Task: estimate the r2SCAN+rVV10 result for ZnWO4 (space group C2/c) (at 300 K).
Answer: frequency below which heat is carried in 100 nm grains (50%) 68 cm-1 and frequency below which heat is carried in 100 nm grains (90%) 275 cm-1